Compound & Symmetry & Theory & CIELAB lightness L* & Colour parameter a* & CIE b* & C*$_{ab}$ \\
\hline
Au$_{3}$Cu$_{4}$Pd$_{2}$ & C2/m, #12 & r²SCAN & 82 & 0.00 & 6 & 6 \\
Th$_{5}$GeSb$_{4}$ & I4/m, #87 & r²SCAN+rVV10 & 66 & -3 & -7 & 7 \\
Ga$_{3}$IrY$_{4}$ & Pmm2, #25 & r²SCAN & 77 & -3 & 10 & 10 \\
CaAg4Al & Cmmm & r²SCAN & 91 & -3 & 11 & 12 \\
Sn$_{3}$PtPd$_{4}$Sr$_{2}$ & P$\bar{4}$m2, #115 & r²SCAN & 80 & 1 & 9 & 9 \\
Al$_{3}$CrHf$_{2}$ & P6$_{3}$/mmc, #194 & r²SCAN & 78 & 2 & 4 & 4 \\
RhNiScY & F$\bar{4}$3m, #216 & r²SCAN & 69 & 8 & 4 & 9 \\
AuAg$_{2}$Sr$_{2}$ & C2/m, #12 & r²SCAN & 80 & -2 & 0.00 & 2 \\
CaNiZn & Imma & r²SCAN & 80 & 0.00 & 1 & 1 \\
CuMgCa & P2$_{1}$/c, #14 & r²SCAN & 91 & -2 & 7 & 8 \\
Y2RhAl & P21/m & r²SCAN & 79 & 2 & 8 & 9 \\
La2Ag4ZnAl3 & P-4m2 & r²SCAN & 80 & -1 & 4 & 4 \\